Simulation summary

Zn₂Al₂S₂Se₃ [P-3m1]
functional: AK13
mean electron effective mass: 0.38 electron masses

Mg₆PdZn [I4/mmm]
functional: DFT (r2SCAN)
nearest neighbours (Mg–Pd): 2.77 Å
nearest neighbours (Mg–Zn): 2.77 Å
nearest neighbours (Mg–Mg): 3.07 Å

ThSe₂Cl₂ [C2/m], +3% (001) biaxial strain
functional: rVV10
lowest optical phonon at the zone centre (negative if imaginary): 39.89 cm⁻¹

C16H32N4O8S2 [P-1]
functional: r²SCAN+rVV10
computed band gap: 3.38 eV

FeAs₃O₉ [Cc]
functional: r²SCAN+U
formation energy: -1.40 eV per atom

Ca₂PtP [Amm2]
functional: DFT (r2SCAN)
permittivity at 633 nm (ε1): 8.6
permittivity at 633 nm (ε2): 12

Rb₂GeS₃ [C2/m], at a temperature of 300 K
functional: r²SCAN+rVV10
lattice thermal conductivity (a): 0.59 W/(m K)
lattice thermal conductivity (b): 0.88 W/(m K)
lattice thermal conductivity (c): 0.54 W/(m K)

cubic CdTe, nearest-neighbor V_Cd–As_Te pair
functional: hybrid DFT (HSE06)
remark: the host may rearrange around As_Te–v_Cd(-1); As_Te–v_Cd can rearrange into a lower defect
transition level above valence band (-1/-2): 0.91 eV
transition level below conduction band (-1/-2): 0.60 eV

La₃InAl [Cmcm]
functional: DFT (r2SCAN)
mean Bader charge (La): 0.85 e
mean Bader charge (In): -1.28 e
mean Bader charge (Al): -1.27 e

kurgantaite (SrCaB₅O₉Cl·H₂O)
functional: DFT (r2SCAN)
mean Bader basin volume (Sr): 17.8 Å³
mean Bader basin volume (Ca): 12.2 Å³
mean Bader basin volume (H): 1.8 Å³
mean Bader basin volume (B): 1.3 Å³
mean Bader basin volume (O): 13.8 Å³
mean Bader basin volume (Cl): 30.4 Å³

AgPdF6 [P-1], (111) surface, ending in 0.5 F (out of AgPdF2) over half a plane of F, half a plane of AgPdF2, half a plane of F, 2 F, AgPdF1.5 (out of AgPdF2) and 2 F
functional: DFT (r2SCAN)
filled surface states above valence top: 0.15 eV
empty surface states below conduction bottom: 0.19 eV
tensile surface stress averaged over directions: 0.2 N/m

Ag₃TaTe₂Se₂ [Cmm2]
functional: r²SCAN+SOC
undoped conductivity over relaxation time (a, 900 K): 0.0013 ×10¹⁸ per Ω m s
undoped conductivity over relaxation time (b, 900 K): 0.0011 ×10¹⁸ per Ω m s
undoped conductivity over relaxation time (c, 900 K): 0.00092 ×10¹⁸ per Ω m s

Ba₂Fe₃F₁₀ [P2₁/c]
functional: hybrid DFT (HSE06)
computed least direct gap: 3.69 eV

Rh₃Sn₂Bi [P-62m], (0001) facet
functional: DFT (r2SCAN)
surface energy: 0.59 J/m²

RhPt [I41/amd], neutral Pt vacancy, 32-atom cell
functional: hybrid DFT (HSE06)
density of states within about 0.4 eV of the Fermi level: 1.066 states/eV per atom

qatranaite (CaZn₂(OH)₆·2H₂O)
functional: hybrid DFT (HSE06)
electronic permittivity: 2.43
refractive index: 1.56
birefringence: 0.026
reflectance below the gap: 0.047
electronic polarisability: 14.9 Å³ per formula unit

InMo₃Se₃ [P6₃/m], negative charge carriers (e⁻)
functional: HSE06+SOC
highest power factor over relaxation time (600 K): 4.3 ×10¹⁰ W/(m K² s)
highest power factor over relaxation time (900 K): 4.9 ×10¹⁰ W/(m K² s)

La₂Pd₃AlSi₄ [P-4m2]
functional: DFT (r2SCAN)
interband ε2 (3 eV): 14
interband ε2 (5 eV): 8.2

La₄SiO₈ [Pnma]
functional: DFT (r2SCAN)
volume: 15.4 Å³ per atom

Rb₂CoF₄ [I4/mmm]
functional: r²SCAN+U shifted to the HSE06 gap
refractive index at long wavelengths: 1.49
electronic permittivity: 2.21
refractive index at 589 nm: 1.50
birefringence at long wavelengths: 0.002
birefringence at 589 nm: 0.002
Abbe number: 83

Mn₂V₃Sb(PO₄)₆ [P1]
functional: r²SCAN+U
volume: 12.5 Å³ per atom

La2Fe2Co15 [R-3m], (01-12) surface
functional: DFT (r2SCAN)
surface energy: 1.94 J/m²

Ba₃GeO (010)/Cu₂ZnSnS₄ (001)
functional: r²SCAN+rVV10
work of separation: 1.84 J/m²
shortest distance across: 2.07 Å

LaCu₂ScO₂Se₂ [P4mm]
functional: DFT (r2SCAN)
remark: signs depend on the cell's orientation
ions' part of the Pockels coefficient (r51): 8.38 pm/V
ions' part of the Pockels coefficient (r13): 0.23 pm/V
ions' part of the Pockels coefficient (r33): 1.04 pm/V